Computed values

compound; symmetry; method; reflectivity (450 nm) [%]; reflectivity (550 nm) [%]; reflectivity (633 nm) [%]; reflectivity (650 nm) [%]
Fe5Al4; No. 139; r²SCAN; 51; 49; 53; 55
MgAu2In; No. 225; r²SCAN; 81; 85; 84; 83
MgTaPd2; No. 123; r²SCAN; 44; 62; 62; 63
TiVSnC; No. 164; r²SCAN; 46; 44; 47; 49
Hf3CBi2; No. 71; r²SCAN+rVV10; 48; 46; 44; 43
Ta4RhSi; P4/mcc; r²SCAN; 54; 52; 54; 55
Sc2MgZr4; No. 65; r²SCAN; 55; 55; 56; 56
PrCuIn; P-62m; r²SCAN; 48; 54; 52; 51
HfFe6Ge6; P6/mmm; r²SCAN; 47; 51; 53; 52
La3Mg2Sn4; No. 12; r²SCAN; 51; 49; 49; 49
WCoP2; No. 194; r²SCAN; 48; 45; 49; 49
HoNi2B2; No. 15; r²SCAN; 45; 52; 51; 53
CuSbSe; P213; r²SCAN; 57; 49; 51; 53
Sc6Pd5Ge; No. 71; r²SCAN; 27; 36; 52; 55
MoFeRuZn; No. 216; r²SCAN; 61; 59; 57; 57
MnPt3; No. 194; r²SCAN; 55; 58; 60; 61
ZrCo3B2; No. 166; r²SCAN; 51; 56; 60; 60
V7W6; No. 166; r²SCAN; 58; 59; 58; 58
Ca3Ag2Ge4; No. 12; r²SCAN; 49; 37; 42; 43
Ti4Ta2Mo; No. 2; r²SCAN; 49; 54; 57; 58
Ca2Rh5Ge4; No. 69; r²SCAN; 43; 51; 56; 57
La2Rh3IrSi4; No. 115; r²SCAN; 44; 44; 50; 50
Ca2AuGe2; No. 12; r²SCAN; 49; 44; 43; 43
gamma′-Fe3NiN; -; r²SCAN; 48; 48; 47; 48